Y3CuAl3Ge2 (space group P-62m) by r²SCAN → L* 77, a* 5, yellowness (b*) -2, chroma in the CIE L*a*b* colour space 5
Ni3RhAl4 (space group P4/mmm) by r²SCAN → L* 69, a* 4, chroma in the CIE L*a*b* colour space 4
V2NiGe (space group P4/mmm) by r²SCAN → L* 78, a* 3, yellowness (b*) 3, chroma in the CIE L*a*b* colour space 4
Pd5PtSn4 (space group Immm) by r²SCAN → L* 78, a* -2, yellowness (b*) 2, chroma in the CIE L*a*b* colour space 3